compound & space group & functional & result \\
\hline
Bi3Te4 & R-3m & r2SCAN+rVV10 & volume of the conventional unit cell (hexagonal axes, Z = 3) 723.9 Å³ \\
O6RaRh2 & P-31m & DFT-r2SCAN & conventional cell volume 137.2 Å³; number of formula units Z 1 \\
BIn3N2P2 & P3m1 & DFT-PBEsol & unit cell volume 133.9 Å³; number of formula units Z 1; volume per atom 16.73 Å³ \\
CdO5Sn2 & Cmcm & DFT-HSE06 & cell volume V 447.7 Å³; number of formula units Z 4 \\
MoNb2W & Pmmm & DFT-r2SCAN & unit cell volume 66.85 Å³; number of formula units Z 1 \\
Br5Cs2NbS & I4mm & DFT-HSE06 & volume of the unit cell 661.7 Å³; number of formula units Z 2 \\
lithium tantalate & Cmcm & PW91 & volume of the unit cell (Z = 4) 289.0 Å³ \\
half-Heusler LiMgSb & - & DFT-PBEsol & unit cell volume (Z = 4) 288.4 Å³; volume per atom 24.03 Å³ \\
orthorhombic platinum silicide & - & OFR2 & cell volume (8 atoms) 119.9 Å³ \\
Cu3P2 & P-4m2 & BEEF-vdW & volume of the unit cell 71.59 Å³; number of atoms in the cell 5 \\
CoMn2N3 & Imm2 & DFT-r2SCAN & cell volume V (Z = 2) 127.4 Å³ \\
Bi9Zn2Br9 & P321 & DFT-r2SCAN & unit cell volume (20 atoms) 809.6 Å³; volume per atom 40.48 Å³ \\